Computed values

crystal  space group  method  remark  magnetic moment [μB per formula unit]
C15b HfNi5  -  r²SCAN  -  1.47
Ti2Ru2PtTe  I4/mmm  r²SCAN  -  0.00
FePtPdNi  Pmmm  PBE  -  4.70
Na2Li3NiF8  C2/m  r²SCAN  another spin order may be lower  0.99
CdBe2Se3  Cc  HSE06  -  0.00
ThMn12-type ZrFe12  I4/mmm  r²SCAN  -  30.00
Ba3Ir2O7  I4/mmm  r²SCAN  the magnetic order is undecided  0.00
AlSi3C3N  Pmm2  HSE06  -  0.00
KTi2Cl6  P-31m  rev-vdW-DF2  the magnetic order is undecided  3.00
CoTeO4  Pnc2  r2SCAN+rVV10  -  0.00
BiFe2SbO6  Cm  HSE06  other calculations of this phase find no net moment  10.0
Hg2(S2)(SO4)  P21/m  r2SCAN+rVV10  -  0.00
Pt15MoS16  I-4  r²SCAN  -  0.00
SRO (SrRuO3)  I4/mcm  PBE  -  1.82
calcium metavanadate (CaV2O6)  C2/m  r²SCAN  -  0.00
NaLiB2O4  P-1  r²SCAN  -  0.00
HfMoO4(TeO3)  R3  r²SCAN  -  0.00
Ho5Ru2Te2  Cmce  r2SCAN+rVV10  4f moments left out  0.00
BaLaMgRuO6  I-4  r²SCAN  -  0.00
antimony sulfide (Sb2S3)  P21/c  HSE06+D3  -  0.00
NiVO4  C2/m  AM05  -  0.67
CeIrGaH  P4/nmm  r²SCAN  -  0.89
Co3NiCu2In2  Fmmm  r2SCAN+rVV10  doubtful: it relaxed to a cell whose proportions differ from the given one's by over 8%; another spin order may be lower  4.85
Ba2IrO5  Pnma  r²SCAN  -  0.00
Na3AlAs2  Ibam  r²SCAN  -  0.00
MnAlBr5  C2/c  r2SCAN+U+rVV10  -  0.00
Nb2S  P4/nmm  rev-vdW-DF2  -  0.00
Mn2FeGe3  Cmmm  HSE06  -  7.61
Ti3Se2S4  P3m1  r2SCAN+D4  -  0.00
Co3Ni2Pt  P-62m  r²SCAN  -  7.60
Ni3Co2Te8  C2/m  r²SCAN  -  0.00
VRhPdCu  P4mm  r²SCAN  -  0.00